{"formula": "EuCu3Fe4O12", "sg": "Im-3", "xc": "r2SCAN+U", "E_hull [meV atom⁻¹]": 32, "ρ_calc [g cm⁻³]": 6.24}
{"formula": "CsW₃Br₃Cl₄", "sg": "P-31c", "xc": "r2SCAN+U+rVV10", "m_e* [m₀]": 5.50}
{"formula": "YRuAl₁₁", "sg": "C2/m", "xc": "r2SCAN", "shear modulus [GPa]": 51.8, "modulus of elasticity [GPa]": 133, "Poisson ratio": 0.28, "ρ_calc [g cm⁻³]": 3.75, "bulk modulus [GPa]": 102, "elastic anisotropy index Aᵁ": 0.26}
{"formula": "ScAg₇As", "sg": "P4/nmm", "xc": "r2SCAN", "net magnetization [Bohr magnetons per atom]": 0.00}
{"formula": "CoGa₂S₄", "sg": "I-4", "xc": "LDA", "theoretical highest occupied to lowest unoccupied eigenvalue gap [eV]": 0.159}
{"formula": "PtCuGa", "sg": "P6₃/mmc", "xc": "MACE-MPA-0 (machine-learned potential)", "stiffness matrix element C44 [GPa]": 21.45, "Poisson's ratio (Hill)": 0.386, "polycrystalline longitudinal elastic wave velocity v_l [km s⁻¹]": 4.174, "shear sound speed (polycrystalline) [km s⁻¹]": 1.796, "Debye characteristic temperature from elastic data [K]": 250.6}
{"formula": "TiVO4", "sg": "Pmn21", "xc": "r2SCAN+U", "bulk modulus B [GPa]": 174}
{"formula": "a-ZrO₂", "case": "Zn_{Zr} defect, site average", "xc": "HSE06", "remark": "this method missed its lab check; a learned potential made the glass; only 1 of 6 sites gave a value", "E_vert(-1→0) referenced to the valence band maximum [eV]": -0.01, "energy separation from the vertical -1 → 0 level up to the conduction band edge [eV]": 5.15}
{"formula": "Rb2Zn(CO3)2", "sg": "C2/m", "xc": "r2SCAN", "E_hull [meV atom⁻¹]": 37, "cohesive energy [eV per atom]": 4.91, "ρ_calc [g cm⁻³]": 3.50}
{"formula": "NiTa₂H₁₂", "sg": "P-1", "xc": "r2SCAN", "remark": "doubtful: it includes the strain energy of another functional's geometry", "enthalpy of formation [eV per atom]": 0.14}
{"formula": "MgTeO₄", "sg": "P2₁/c", "xc": "a fit to the RPA's screening (on r2SCAN's bands)", "screening parameter [Å⁻¹]": 1.44}
{"formula": "MgZn₄Sn", "sg": "F-43m", "case": "119Sn Mössbauer effect", "xc": "r2SCAN", "isomer shift at Sn nuclei (CaSnO₃ or SnO₂ standard) [mm/s]": 2.75, "QS(Sn) [mm/s]": 0.00}
{"formula": "TaMnIrPt (001)", "sg": "Pmmm", "case": "outermost layer TaIr, subsurface MnPt", "xc": "r2SCAN", "vacuum work function [eV]": 4.84}
{"formula": "Li₄Ca₂MgSi₂N₆", "sg": "C2/m", "case": "Cu_{Mg} defect", "xc": "r2SCAN with HSE06 band edges", "free-to-bound emission linewidth at 300 K (hole capture in charge state -1) [eV]": 0.61}
{"formula": "WMoB", "sg": "Fmmm", "xc": "r2SCAN", "mean W Bader volume [Å3]": 14.2, "mean Mo Bader volume [Å3]": 13.2, "mean B Bader volume [Å3]": 9.2}
{"formula": "AgBi2RuO8", "sg": "Cmmm", "xc": "r2SCAN", "distance between the nearest ruthenium and oxygen atoms [angstrom]": 1.94, "distance between the nearest silver and oxygen atoms [angstrom]": 2.04, "distance between the nearest bismuth and oxygen atoms [angstrom]": 2.14}